First-principles data

Within HSE06 hybrid DFT, BaLaMnNbO6 (P1) is found to have a maximum absolute site-projected moment within Mn spheres of 4.21 μ_B.
Within HSE06 hybrid DFT, tetragonal Tl₂Ba₂CaCu₂O₈ (#139) is found to have a maximum absolute site-projected moment within Cu spheres of 0.65 μ_B.